First-principles data

| Compound | Symmetry | Method | Result |
|---|---|---|---|
| Ga1 Ge1 Se1 | R-3m, #166 | HSE06+D3 | unit cell volume (hexagonal axes, 18 atoms) 420.1 Å³ |
| sillenite-type Bi12GeO20 | - | r2SCAN | volume of the conventional unit cell 1059 Å³; number of atoms in the cell 66; volume per atom 16.04 Å³ |
| zircon-type lutetium orthovanadate | - | SevenNet-0+D3(BJ) (machine-learned potential) | unit cell volume 308.2 Å³; number of formula units Z 4; volume per atom 12.84 Å³ |
| Ti4AlInN2 | P-6m2 | r2SCAN | volume of the conventional unit cell 109.8 Å³; number of formula units Z 1 |
| vacancy-ordered double perovskite rubidium hexabromoplatinate | Fm-3m, #225 | PBE | conventional cell volume (Z = 4) 1245 Å³; volume per atom 34.59 Å³ |
| Ca3GaSbO7 | I4mm | HSE06 | unit cell volume 302.9 Å³; number of formula units Z 2 |
| Ge7 Sn1 | P3m1, #156 | GFN1-xTB (tight binding) | volume of the conventional unit cell 201.7 Å³; number of formula units Z 1 |
| SnMoS2Se2 | P-6m2 | LDA | unit-cell volume 120.1 Å³; number of atoms in the cell 6 |
| tetradymite-type Sb2SeTe2 | - | MACE-MPA-0+D3(BJ) (machine-learned potential) | unit-cell volume (hexagonal axes) 447.4 Å³; number of formula units Z 3 |
| Ta1 W6 | Fmmm, #69 | GFN1-xTB (tight binding) | cell volume V 476.6 Å³; number of atoms in the cell 28; volume per atom 17.02 Å³ |
| Br6 Cl1 Rb2 W1 | I4_1/amd, #141 | r2SCAN | unit-cell volume (Z = 4) 1444 Å³ |
| HgZn4Te5 | R3m | Stillinger-Weber (force field) | unit cell volume (hexagonal axes) 881.2 Å³; number of formula units Z 3 |